Simulation summary

## half-Heusler TiPtGe
r²SCAN results
unit cell volume: 210.4 Å³
number of formula units Z: 4

## YRhO3 (space group Pnma)
r²SCAN results
volume of the unit cell: 228.0 Å³
number of atoms in the cell: 20
volume per atom: 11.40 Å³

## La4PSb3 (space group Cmmm)
SevenNet-l3i5 (machine-learned potential) results
unit cell volume: 530.8 Å³
number of formula units Z: 2

## Hf10Ta2Be4HgSi8Te4 (space group C2/m)
r²SCAN results
conventional cell volume (58 atoms): 1141 Å³

## ramsdellite titania
r²SCAN results
cell volume (12 atoms): 136.0 Å³
volume per atom: 11.33 Å³

## W3MoSe8 (space group Pm)
vdW-DF-cx results
unit cell volume: 251.0 Å³
number of formula units Z: 1
volume per atom: 20.92 Å³

## Ba3 Mo2 O7 (space group I4/mmm, no. 139)
r²SCAN results
volume of the unit cell: 355.7 Å³
number of formula units Z: 2

## In1 Pd1 Sr1 (space group P-62m, no. 189)
HSE06 results
cell volume: 226.6 Å³
number of formula units Z: 3

## Ga3 N1 P2 (space group Imm2, no. 44)
PET-OMAD-S (machine-learned potential) results
volume of the conventional unit cell: 200.8 Å³
number of atoms in the cell: 12

## Cu5 Sb1 Ti1 (space group P4/mmm, no. 123)
LDA results
cell volume (Z = 1): 99.80 Å³

## 211 MAX phase chromium aluminum carbide
GGA-PBEsol results
unit cell volume: 86.24 Å³
number of atoms in the cell: 8

## Ba2 H3 I1 (space group P-3m1, no. 164)
r²SCAN results
unit cell volume (6 atoms): 142.7 Å³

## Ga4 Ge1 Pd3 Sr2 (space group P-4m2, no. 115)
r²SCAN results
volume of the unit cell (10 atoms): 201.5 Å³

## Co4 Ge4 Na3 (space group I-43m, no. 217)
GGA-PBE results
unit cell volume (Z = 2): 376.4 Å³

## Ge1 Mg2 O6 Ti1 (space group R3, no. 146)
GGA-PBEsol results
unit cell volume (hexagonal axes): 300.3 Å³
number of formula units Z: 3

## Ga1 In2 N4 Sc1 (space group Cmmm, no. 65)
PET-OMat-S (machine-learned potential) results
unit cell volume: 384.5 Å³
number of formula units Z: 4

## Fe1 Li1 O8 Se2 (space group C2/m, no. 12)
r2SCAN+U results
unit cell volume (24 atoms): 292.1 Å³

## Au4 Cu1 Ga2 (space group Pbam, no. 55)
GGA-PBEsol results
conventional cell volume (Z = 2): 226.8 Å³

## HfZr3S8 (space group P1)
MACE-MPA-0 (machine-learned potential) results
conventional cell volume: 244.2 Å³
number of atoms in the cell: 12

## In2NSb (space group R3m)
PET-OMAD-S (machine-learned potential) results
unit cell volume (hexagonal axes): 283.6 Å³
number of formula units Z: 3

## Cd1 Pb1 Sc4 (space group P-6m2, no. 187)
SevenNet-0 (machine-learned potential) results
cell volume: 141.8 Å³
number of formula units Z: 1

## Ag1 Au3 Sr2 (space group Cm, no. 8)
r²SCAN results
unit cell volume (12 atoms): 297.8 Å³

## Ce4 Ni1 Pb1 Sb3 (space group Immm, no. 71)
r²SCAN results
unit cell volume: 1108 Å³
number of atoms in the cell: 36

## γ′-gallium(II) selenide
r2SCAN+D3(BJ) results
volume of the conventional unit cell (hexagonal axes): 294.9 Å³
number of formula units Z: 6